DFT results

MoSe4Te2W2 (#38) by r2SCAN+D4 → minimum VB1–VB2 splitting over states near the VBM 0.00 eV, lowest hole effective mass in any crystal direction 0.78 m0, hole effective mass in the heaviest direction 2.89 m0, energy separation to the next band at the valence band maximum 0.03 eV, larger of the average electron and hole effective masses 1.15 m0
AgI (#7) by r2SCAN+D4 → minimum VB1–VB2 splitting over states near the VBM 0.27 eV, lowest hole effective mass in any crystal direction 0.35 m0, energy separation to the next band at the valence band maximum 0.33 eV, average in-plane electron effective mass 0.25 m0
Bi4I2S (#12) by r2SCAN+D4 → minimum VB1–VB2 splitting over states near the VBM 0.47 eV, lowest hole effective mass in any crystal direction 0.11 m0, hole effective mass in the heaviest direction 0.37 m0, energy separation to the next band at the valence band maximum 0.57 eV, highest conduction- or valence-band effective mass m* in any direction 0.37 m0
AlBi2BrSe4 (#12) by r2SCAN+D4 → minimum VB1–VB2 splitting over states near the VBM 0.21 eV, lowest hole effective mass in any crystal direction 0.56 m0, hole effective mass in the heaviest direction 2.43 m0, energy separation to the next band at the valence band maximum 0.69 eV, average in-plane hole effective mass 0.58 m0